Simulation summary

| Compound | Symmetry | Method | Result |
|---|---|---|---|
| H2Cd2O3 | P-3m1 | BEEF-vdW | volume of the unit cell 86.26 Å³; number of formula units Z 1 |
| TiCo4Ni3Si4 | Pm | GGA-PBE | cell volume V (12 atoms) 136.2 Å³; volume per atom 11.35 Å³ |
| MgRhPdAl | F-43m | r²SCAN | cell volume 227.4 Å³; number of formula units Z 4 |
| SrCd2PSb | P3m1 | MACE-MPA-0 (machine-learned potential) | volume of the conventional unit cell 139.3 Å³; number of formula units Z 1 |
| ordered Cd0.4Hg0.2Zn0.4Se0.8S0.2 | Cm | PET-OMAD-S (machine-learned potential) | conventional cell volume 500.4 Å³; number of atoms in the cell 20 |
| ordered Cd0.5Zn0.5Cl2 | C2/m | r2SCAN+rVV10 | unit cell volume (12 atoms) 274.0 Å³ |
| B2 AuZn | Pm-3m | revPBE | cell volume (2 atoms) 32.82 Å³ |
| CO2 | P42/mnm | r²SCAN | unit cell volume 55.17 Å³; number of atoms in the cell 6 |
| Hf2Nb3C2N3 | C2/m | GGA-PBEsol | volume of the conventional unit cell 222.6 Å³; number of formula units Z 2 |
| Mo13N24 | R-3m | r2SCAN+rVV10 | cell volume V (hexagonal axes) 1049 Å³; number of atoms in the cell 111 |
| SrCaRhH6 | F-43m | GGA-PBEsol | volume of the conventional unit cell 393.8 Å³; number of formula units Z 4 |
| BaPbSi2O6 | Cmcm | r²SCAN | unit cell volume (40 atoms) 626.8 Å³ |
| Ta2CdCl6 | C2/m | HSE06+D3(BJ) | unit cell volume (18 atoms) 409.4 Å³; volume per atom 22.75 Å³ |
| ordered Ge1.5SnSi0.5N4 | Pm | GGA-PBE | unit cell volume (14 atoms) 191.8 Å³ |
| HfCu | P-6m2 | SCAN | volume of the conventional unit cell (Z = 1) 33.64 Å³; volume per atom 16.82 Å³ |
| Y3Co4Si4 | Immm | r²SCAN | unit cell volume 358.2 Å³; number of atoms in the cell 22; volume per atom 16.28 Å³ |